At the r2SCAN meta-GGA level, GaAm2SbO7 in Imma, orthorhombic shows a total spin moment per formula unit of 12.00 μB.